DFT results

Calculations on MgGa6Sn (Amm2) with r2SCAN meta-GGA yield a ρλ product along the least favorable axis of 10.8 ×10⁻¹⁶ Ω m².
Calculations on hexagonal YSc11 (P6/mmm) with r2SCAN meta-GGA yield a ρλ product along the least favorable axis of 78.4 ×10⁻¹⁶ Ω m² and a degree of transport spin polarisation of 0.0 %.
With r2SCAN meta-GGA, we obtain for monoclinic Zr2V4Si3C3 (C2/c) a ρλ product along the least favorable axis of 29.3 ×10⁻¹⁶ Ω m².
With r2SCAN meta-GGA, we obtain for Zr4GaN2 (Cmcm) a ρλ product along the least favorable axis of 40.6 ×10⁻¹⁶ Ω m².
Calculations on TaPdZn2 (P4/mmm) with r2SCAN meta-GGA yield a ρλ product along the least favorable axis of 12.7 ×10⁻¹⁶ Ω m².
With r2SCAN meta-GGA, we obtain for tetragonal ZrTi2In4 (I4/mmm) a ρλ product along the least favorable axis of 20.6 ×10⁻¹⁶ Ω m² and a degree of transport spin polarisation of -40 %.
Calculations on monoclinic LaIrZn11 (C2/m) with r2SCAN meta-GGA yield a ρλ product along the least favorable axis of 26.1 ×10⁻¹⁶ Ω m².
With r2SCAN meta-GGA, we obtain for La4SnGeN (Cmcm) a ρλ product along the least favorable axis of 64.4 ×10⁻¹⁶ Ω m² and a degree of transport spin polarisation of 4 %.